Within HSE03, WTi in Fd-3m (remark: doubtful) is found to have a mean carrier speed at the Fermi energy of 4.849 10⁵ m/s.
NbTaAl2 in Cmmm was studied in MS1 (remark: doubtful), where its mean carrier speed at the Fermi energy equals 4.744 10⁵ m/s.
Within DFT (PBEsol), Mn2AlGe in No. 107 (under uniaxial strain of +1% in the [110] direction) is found to have a mean carrier speed at the Fermi energy of 1.998 10⁵ m/s, a strain energy of 1.025 meV atom⁻¹ and a uniaxial normal stress (compression negative) of 2.514 GPa.
Within HSE12, SrMgIrGa in No. 160 (remark: doubtful) is found to have a mean carrier speed at the Fermi energy of 5.351 10⁵ m/s.
Au3Cu in Pm-3m was studied in DFT (PBEsol), where its mean carrier speed at the Fermi energy equals 8.201 10⁵ m/s, its G_Hill equals 35.74 GPa, its aggregate Young's modulus Y (VRH) equals 100.3 GPa, its elastic stiffness c11 equals 203.1 GPa, its elastic stiffness c12 equals 158.8 GPa and its elastic stiffness c44 equals 49.27 GPa.
Within DFT (PBEsol), CaIn2Sb in P4/mmm (remark: doubtful) is found to have a mean carrier speed at the Fermi energy of 7.538 10⁵ m/s.
Ru2CuAl in No. 123 was studied in r2SCAN meta-GGA (remark: doubtful), where its mean carrier speed at the Fermi energy equals 3.983 10⁵ m/s.
Within HSE06 hybrid DFT, Ca3Zn in No. 187 (remark: doubtful) is found to have a mean carrier speed at the Fermi energy of 3.941 10⁵ m/s.